With r²SCAN+rVV10, we obtain for Pb₂HgO₆S in #2 a number of 3p electrons per sulfur atom in filled states of 1.2, a VBM-referenced center of mass of the occupied S 3p partial DOS of -6.80 eV, a number of 2p electrons per oxygen atom in filled states of 4.9 and a VBM-referenced center of mass of the occupied O 2p partial DOS of -3.19 eV. Calculations on NbTi₄Te₈ in #12 with r²SCAN+rVV10 yield a number of 3d electrons per titanium atom in filled states of 2.8, a barycentre of the filled part of the Ti 3d band referenced to the Fermi energy of -2.17 eV, a number of 4d electrons per niobium atom in filled states of 4.3, a barycentre of the filled part of the Nb 4d band referenced to the Fermi energy of -2.32 eV, a number of 5s electrons per tellurium atom in filled states of 1.8 and a barycentre of the filled part of the Te 5s band referenced to the Fermi energy of -11.51 eV. Calculations on Sn₂Zn₂Ag₇ in #8 with DFT-r2SCAN yield a number of 4d electrons per silver atom in filled states of 9.8, a barycentre of the filled part of the Ag 4d band referenced to the Fermi energy of -5.21 eV, a number of 3d electrons per zinc atom in filled states of 10, a barycentre of the filled part of the Zn 3d band referenced to the Fermi energy of -7.83 eV, a number of 5s electrons per tin atom in filled states of 1.7 and a barycentre of the filled part of the Sn 5s band referenced to the Fermi energy of -7.58 eV. With r²SCAN+rVV10, we obtain for Pt₂IrLa₆Br₃ in #12 a number of 5d electrons per lanthanum atom in filled states of 2.0, a barycentre of the filled part of the La 5d band referenced to the Fermi energy of -2.58 eV, a number of 4f electrons per lanthanum atom in filled states of 0.2, a barycentre of the filled part of the La 4f band referenced to the Fermi energy of -2.77 eV, a number of 5d electrons per iridium atom in filled states of 7.9 and a barycentre of the filled part of the Ir 5d band referenced to the Fermi energy of -3.07 eV. Calculations on CuLuAs₂ in #129 with DFT-r2SCAN yield a number of 5d electrons per lutetium atom in filled states of 2.3, a number of 4f electrons per lutetium atom in filled states of 14, a barycentre of the filled part of the Lu 4f band referenced to the Fermi energy of -5.06 eV, a number of 3d electrons per copper atom in filled states of 9.7, a barycentre of the filled part of the Cu 3d band referenced to the Fermi energy of -3.07 eV and a number of 4s electrons per arsenic atom in filled states of 1.6. Calculations on Zn₂Mg₂BaGe₂ in #166 with DFT-r2SCAN yield a number of 5p electrons per barium atom in filled states of 6.0, a barycentre of the filled part of the Ba 5p band referenced to the Fermi energy of -14.04 eV, a number of 3d electrons per zinc atom in filled states of 10, a barycentre of the filled part of the Zn 3d band referenced to the Fermi energy of -7.95 eV, a number of 4s electrons per germanium atom in filled states of 1.8 and a barycentre of the filled part of the Ge 4s band referenced to the Fermi energy of -8.64 eV. Calculations on ordered PbZr₀.₅Ti₀.₅O₃ in #160 with DFT-r2SCAN yield a number of 3d electrons per titanium atom in filled states of 1.9, a VBM-referenced center of mass of the occupied Ti 3d partial DOS of -3.31 eV, a number of 2p electrons per oxygen atom in filled states of 4.9 and a VBM-referenced center of mass of the occupied O 2p partial DOS of -2.37 eV. Calculations on Ta₃RhS₆ in #182 with DFT-r2SCAN yield a number of 4d electrons per rhodium atom in filled states of 8.0, a barycentre of the filled part of the Rh 4d band referenced to the Fermi energy of -3.34 eV, a number of 5d electrons per tantalum atom in filled states of 4.0, a number of 3p electrons per sulfur atom in filled states of 4.4 and a barycentre of the filled part of the S 3p band referenced to the Fermi energy of -4.73 eV. Calculations on CuInBr4 in P-42c with r²SCAN+rVV10 yield a number of 3d electrons per copper atom in filled states of 9.9, a VBM-referenced center of mass of the occupied Cu 3d partial DOS of -0.56 eV, a number of 5s electrons per indium atom in filled states of 0.9, a VBM-referenced center of mass of the occupied In 5s partial DOS of -7.21 eV, a number of 5p electrons per indium atom in filled states of 1.4 and a number of 4p electrons per bromine atom in filled states of 5.4. Calculations on LiEu₂AlC₄N₈ in #15 with DFT-r2SCAN yield a number of 5d electrons per europium atom in filled states of 0.9, a VBM-referenced center of mass of the occupied Eu 5d partial DOS of -6.57 eV, a number of 4f electrons per europium atom in filled states of 6.9, a VBM-referenced center of mass of the occupied Eu 4f partial DOS of -0.13 eV, a number of 3p electrons per aluminum atom in filled states of 0.9 and a VBM-referenced center of mass of the occupied Al 3p partial DOS of -8.72 eV. Calculations on MoZnBaF₇ in #14 with r²SCAN+U yield a number of 2p electrons per fluorine atom in filled states of 5.7 and a VBM-referenced center of mass of the occupied F 2p partial DOS of -4.16 eV. With DFT-r2SCAN, we obtain for Mg2Rh5Si2As in P4/mbm a number of 4p electrons per arsenic atom in filled states of 3.6 and a barycentre of the filled part of the As 4p band referenced to the Fermi energy of -4.60 eV.